orthorhombic Nb2Ni4O9 (space group Pbcn, no. 60) / hybrid DFT (HSE06) / calculated E_gap: 3.9 eV